Task: estimate the r²SCAN+D3(BJ) result for Zr2Se3Te (No. 12).
Answer: unit-cell volume 651.0 Å³, number of formula units Z 4 and volume per atom 27.13 Å³

Task: estimate the DFT (r2SCAN) result for W35C36 (No. 8).
Answer: volume of the unit cell 1497 Å³ and number of atoms in the cell 142

Task: estimate the GFN1-xTB (tight binding) result for GeSi4C5 (No. 160).
Answer: volume of the unit cell (hexagonal axes) 344.6 Å³ and number of formula units Z 3

Task: estimate the hybrid DFT (HSE06) result for Ag2MgSiTe4 (No. 82).
Answer: unit cell volume 502.7 Å³ and number of formula units Z 2

Q: What does PET-OMAD-S (machine-learned potential) give for VNbS4 (No. 65)?
A: The unit-cell volume (12 atoms) is 216.8 Å³ and the volume per atom is 18.07 Å³.

Q: What does DFT (PBE) give for MnTa2O6 (No. 162)?
A: The cell volume is 110.7 Å³ and the number of atoms in the cell is 9.

Q: What does hybrid DFT (HSE06) give for KBaBiUO7 (Ama2)?
A: The unit cell volume (44 atoms) is 697.4 Å³.

Q: What does optB88-vdW give for PbSn4Se5 (No. 139)?
A: The volume of the conventional unit cell (Z = 2) is 584.3 Å³ and the volume per atom is 29.21 Å³.

Q: What does r²SCAN+rVV10 give for Ruddlesden-Popper Ba2ZrO4 (No. 139)?
A: The unit cell volume (Z = 2) is 234.8 Å³.

Q: What does SevenNet-l3i5 (machine-learned potential) give for Sr2HfZrO6 (No. 87)?
A: The volume of the conventional unit cell is 283.1 Å³, the number of formula units Z is 2 and the volume per atom is 14.15 Å³.

Q: What does rSCAN give for YAlP2 (No. 156)?
A: The volume of the unit cell is 102.2 Å³, the number of formula units Z is 1 and the volume per atom is 25.54 Å³.

Q: What does r²SCAN+rVV10 give for Na2SrBi2O5 (C2)?
A: The cell volume (20 atoms) is 313.6 Å³.